tetragonal Mg₄CdTe₅ (I-4, tetragonal), Ag_Cd by the study of a defect (r2SCAN+rVV10, along one configuration coordinate) → RT width of the acceptor PL band 0.27 eV, Huang–Rhys parameter S of the defect center 8.6